First-principles data

Q: What does DFT (r2SCAN) give for Ca3AgAu4 (P4/mmm)?
A: The L* value is 83, the CIELAB a* is 1, the CIELAB b* is 3 and the chroma (C*_ab) is 3.

Q: What does DFT (r2SCAN) give for HfPdAg (C2/m)?
A: The L* value is 72, the CIELAB a* is -2, the CIELAB b* is -2 and the chroma (C*_ab) is 3.

Q: What does DFT (r2SCAN) give for Ba2TiIrO6 (Fm-3m)?
A: The L* value is 61, the CIELAB a* is -3, the CIELAB b* is -3 and the chroma (C*_ab) is 5.

Task: estimate the DFT (r2SCAN) result for hexagonal LaPtCu (P6_3/mmc).
Answer: L* value 75, CIELAB a* -1, CIELAB b* -2 and chroma (C*_ab) 2

Task: estimate the r2SCAN+rVV10 result for monoclinic AgSe2 (C2/m).
Answer: L* value 65, CIELAB a* 7, CIELAB b* 11 and chroma (C*_ab) 13

Task: estimate the DFT (r2SCAN) result for palladseite (Pd17Se15).
Answer: L* value 74, CIELAB a* -2, CIELAB b* 4 and chroma (C*_ab) 4

Task: estimate the DFT (r2SCAN) result for orthorhombic Ca2Au3Al4Si2 (Cmmm).
Answer: L* value 69, CIELAB a* 13, CIELAB b* 3 and chroma (C*_ab) 14

Q: What does DFT (r2SCAN) give for cubic Y2AgAl (Fm-3m)?
A: The L* value is 74, the CIELAB a* is 2, the CIELAB b* is 2 and the chroma (C*_ab) is 2.

Q: What does DFT (r2SCAN) give for monoclinic Sr3In2Ga2 (C2/m)?
A: The L* value is 77, the CIELAB a* is 0.00, the CIELAB b* is 2 and the chroma (C*_ab) is 2.

Task: estimate the DFT (r2SCAN) result for orthorhombic SmNiSi2 (Cmcm).
Answer: L* value 75, CIELAB a* 1, CIELAB b* 3 and chroma (C*_ab) 3

Q: What does DFT (r2SCAN) give for tetragonal Hf2MnRu (P4/mmm)?
A: The L* value is 74, the CIELAB a* is 1, the CIELAB b* is 0.00 and the chroma (C*_ab) is 1.

Q: What does DFT (r2SCAN) give for monoclinic Bi5O2S5 (C2/m)?
A: The L* value is 69, the CIELAB a* is -1, the CIELAB b* is -5 and the chroma (C*_ab) is 5.